DFT results

With r2SCAN+rVV10, we obtain for Tl2Cu3FeTe4 [C222] a net magnetization of 0.0 μB/atom.
Calculations on the Sr₂HfTe₄(010) surface [Pbam] (6.6 Å thick film) with PBEsol yield a calculated band gap E_g of 0.5 eV.
With r2SCAN, we obtain for NaZn₂GaO₄ [I4̄2m] an E(VB) − E(VB−1) of 0.10 eV.
Calculations on NaInSi2O6 [C2/c] (at 300 K) with r2SCAN yield a lattice component of thermal conductivity (κ_l) of 4.5 W/(m K), a κ_L (isotopically pure) of 4.5 W/(m K), a lattice thermal conductivity at a grain size of 100 nm of 3.4 W/(m K), a thermal diffusivity of the lattice of 1.9 mm²/s, a constant-volume heat capacity of 2.42 MJ/(m³ K) and a heat-capacity-weighted relative anharmonic linewidth (% of phonon frequency) of 2.5.
Calculations on HgIrLi2 [I4/mmm] with r2SCAN yield a density of 11.55 g cm⁻³, a lattice parameter a of 3.937 angstrom and an average Hg-site bond length (12 nearest neighbors) of 2.745 angstrom.
Calculations on Mg₂Ti₃O₈ [C2/m] with r2SCAN yield an averaged Mg self-IFC of 110 N/m, an averaged Ti self-IFC of 366 N/m and an averaged O self-IFC of 217 N/m.
With WC, we obtain for CsCu2RhCl6 [R-3] (at 6 GPa) a calculated lowest direct band-gap energy E_dir of 0.651 eV.
Calculations on Li₂MnNpCl₈ [P2/m] with r2SCAN+U+rVV10 shifted to the HSE06 gap yield a n_∞ of 1.84, a high-frequency relative permittivity of 3.38, a refractive index at 589 nm of 1.89, an optical anisotropy Δn in the long-wavelength limit of 0.057, an optical anisotropy Δn (589 nm) of 0.063 and a direct absorption edge (α = 1 μm⁻¹) of 3.34 eV.